DFT results

At the PBEsol, harmonic, at constant volume level, lanthanum nickel rhodium silicide (LaNi<sub>2</sub>Rh<sub>2</sub>Si) (Cmmm) shows a harmonic heat capacity at 298 K by PBEsol of 139.2 J/(mol K).

According to PBEsol, harmonic, at constant volume, tin dioxide (SnO<sub>2</sub>) (C2/m) has a harmonic heat capacity at 298 K by PBEsol of 56.4 J/(mol K). Measurements on SnO2 (cassiterite, P42/mnm) find a heat capacity of 52.59 J/(mol K) (298 K).

At the PBEsol, harmonic, at constant volume level, ScPd2Ge2 (I4/mmm) (element: Ge) shows a harmonic heat capacity at 298 K by PBEsol of 118.5 J/(mol K).

According to PBEsol, harmonic, at constant volume, cobalt nickel beryllium silicide (CoNiBeSi) (F-43m) has a harmonic heat capacity at 298 K by PBEsol of 83.6 J/(mol K).

According to PBEsol, harmonic, at constant volume, GeLu<sub>2</sub>Te<sub>4</sub> (Fd-3m) has a harmonic heat capacity at 298 K by PBEsol of 170.8 J/(mol K).

At the PBEsol, harmonic, at constant volume level, the Sr-Au-Al compound SrAu<sub>2</sub>Al<sub>2</sub> (I4/mmm) (element: Au) shows a harmonic heat capacity at 298 K by PBEsol of 118.0 J/(mol K).

At the PBEsol, harmonic, at constant volume level, cesium lutetium cadmium telluride (CsLuCd<sub>2</sub>Te<sub>4</sub>) (P3m1) shows a harmonic heat capacity at 298 K by PBEsol of 196.0 J/(mol K).

According to PBEsol, harmonic, at constant volume, GaN<sub>4</sub>SbZn<sub>2</sub> (I-4) (element: Sb) has a harmonic heat capacity at 298 K by PBEsol of 148.8 J/(mol K).